Simulation summary

Q: What does r2SCAN+U+rVV10 give for Pb2CrCl6 (P21/c)?
A: The Neel temperature is 3.0 K, the mean field temperature is 4.0 K, the Curie Weiss temperature is -0.32 K, the magnon bandwidth is 0.75 meV, the fastest magnon speed is 0.37 km/s and the slowest magnon speed is 0.14 km/s.

Q: What does r2SCAN+U+rVV10 give for the (0 0 1) surface of triclinic Ni(N₂H₅)₂(SO₄)₂ (nickel hydrazinium sulfate) (P1̄, no. 2) (top layer H, then H and 2 O)?
A: The surface energy is 0.37 J/m2.